compound, symmetry, system, functional, computed electronic band gap [eV]
AgAu2PSe4, "I222, #23", 1.5 GPa, GW (G0W0 from r2SCAN), 1.68
C12H8Br2GeN2, "C2/c, #15", -, HSE06 hybrid DFT, 2.25
ScPt6Ag, P4/mmm, "+1.6% biaxial strain in the (001) plane, other dimensions held", HSE06 hybrid DFT, 0.00
intermetallic TiMo15, "Pm-3m, #221", -, HSE06 hybrid DFT, 0.00
scandium monotelluride, "P6_3/mmc, #194", under biaxial strain of +1.5% in the (10-10) plane, HISS, 0.00
tantalum nickel selenide (Ta2NiSe7), "C2/m, #12", -, HSE06 hybrid DFT, 0.00
CaFe2O4-type strontium scandate, -, -, r2SCAN meta-GGA, 4.01
intermetallic HfCoNiIn, "F-43m, #216", -, HSE06 hybrid DFT, 0.00
Ga2SSeTe, Cm, -, DD-RSH-CAM, 1.78
RbHg2InTe4, I222, "(010) surface, 4.4 Å film", HSE06 hybrid DFT, 2.80
sodium cobalt carbonophosphate, "P2_1, #4", -, HSE06 hybrid DFT, 4.88
ordered Cs0.5K0.5I, "R-3m, #166", -, HSE06 hybrid DFT, 4.94
niobium ruthenium boride (NbRuB3), "Cmcm, #63", -, r2SCAN meta-GGA, 0.00
Li2Sr4Si4ON8, "P4/mnc, #128", -, HSE06 hybrid DFT, 3.66
TaNbCo3Al3, P4mm, -1% biaxial strain in the (001) plane, HSE06 hybrid DFT, 0.00
barium silver copper oxide (Ba4AgCuO6), "Cmcm, #63", -, HSE06 hybrid DFT, 2.28